- monoclinic Tl4ThTe4 (C2/m, monoclinic): r2SCAN+rVV10 S_vib(50 K) 146.7 J/(mol K), S_vib(100 K) 275.4 J/(mol K), S_vib(200 K) 423.0 J/(mol K), S_vib(298 K) 510.3 J/(mol K), S_vib(600 K) 666.9 J/(mol K), S_vib(1000 K) 781.2 J/(mol K)